DFT results

PBEsol run on MgCdZnS3 in Imm2, orthorhombic finished: cell volume = 264.4 Å³, number of formula units Z = 2, volume per atom = 22.03 Å³
PBEsol run on Li2CuO2 in C2/c finished: cell volume (Z = 4) = 205.2 Å³, volume per atom = 10.26 Å³